Computed values

We ran vdW-DF2 on spinel CdCr2Se4 (space group Fd-3m) and found that its longitudinal speed of sound is 4.14 km/s, its transverse speed of sound is 2.14 km/s and its Debye temperature is 242 K. Measurements on CdCr2Se4 (Fd-3m) find a Debye temperature of 360 K (spinel, 90 K).

When AlNiF5 (space group Immm, #71) is calculated with r2SCAN+U and HSE06, the electronic permittivity is 2.09, the ionic permittivity is 4.27, the refractive index is 1.45, the birefringence is 0.035, the reflectance below the gap is 0.033 and the electronic polarisability is 5.05 Å³ per formula unit.